Within HSE, the (10-1) surface plane of Ca5VO6 (space group C2/m, No. 12) (terminated by Ca5VO6 over Ca5VO6, from the bulk band edges) is found to have a surface electron affinity (EA) of -0.6 eV.